| crystal | space group | system | theory | result |
|---|---|---|---|---|
| Cr2NiB2 | Immm | at 300 K | DFT-r2SCAN | lattice thermal conductivity (a) 32 W/(m K); lattice thermal conductivity (b) 32 W/(m K); lattice thermal conductivity (c) 28 W/(m K) |
| SrB4S7 | Pmn21 | at 600 K | DFT-r2SCAN | lattice thermal conductivity (a) 1.7 W/(m K); lattice thermal conductivity (b) 2.5 W/(m K); lattice thermal conductivity (c) 2.7 W/(m K) |
| Ba3MgSi2 | Ibam | at 300 K | DFT-r2SCAN | lattice thermal conductivity (a) 1.3 W/(m K); lattice thermal conductivity (b) 1.4 W/(m K); lattice thermal conductivity (c) 1.7 W/(m K) |
| Bi2CuPtO6 | P21/c, No. 14 | at T = 300 K | DFT-r2SCAN | lattice thermal conductivity 5.6 W/(m K); isotopically pure lattice thermal conductivity 5.6 W/(m K); lattice thermal conductivity in 100 nm grains 3.6 W/(m K); lattice thermal diffusivity 2.2 mm²/s; isochoric heat capacity 2.58 MJ/(m³ K); heat capacity weighted anharmonic linewidth percent of frequency 2.3 |
| Y3Ga3Cr2O12 | Ia-3d | at 600 K | r²SCAN+U | lattice thermal conductivity 4.6 W/(m K); isotopically pure lattice thermal conductivity 4.9 W/(m K); lattice thermal conductivity in 100 nm grains 3.3 W/(m K); lattice thermal diffusivity 1.4 mm²/s; isochoric heat capacity 3.30 MJ/(m³ K); heat capacity weighted anharmonic linewidth percent of frequency 2.8 |
| BaAu2SiSe3S | P1 | at 600 K | r²SCAN+rVV10 | lattice thermal conductivity 0.54 W/(m K); isotopically pure lattice thermal conductivity 0.54 W/(m K); lattice thermal conductivity in 100 nm grains 0.49 W/(m K); lattice thermal diffusivity 0.35 mm²/s; isochoric heat capacity 1.55 MJ/(m³ K); heat capacity weighted anharmonic linewidth percent of frequency 7.9 |
| Sn3O4 | P42/mbc, No. 135 | at T = 600 K | DFT-r2SCAN | lattice thermal conductivity 3.4 W/(m K); isotopically pure lattice thermal conductivity 3.4 W/(m K); lattice thermal conductivity in 100 nm grains 2.4 W/(m K); lattice thermal diffusivity 1.4 mm²/s; isochoric heat capacity 2.34 MJ/(m³ K); heat capacity weighted anharmonic linewidth percent of frequency 3.9 |
| YAl3N4 | Cm, No. 8 | at T = 300 K | DFT-r2SCAN | lattice thermal conductivity 28 W/(m K); isotopically pure lattice thermal conductivity 28 W/(m K); lattice thermal conductivity in 100 nm grains 16 W/(m K); lattice thermal diffusivity 12 mm²/s; isochoric heat capacity 2.30 MJ/(m³ K); heat capacity weighted anharmonic linewidth percent of frequency 0.61 |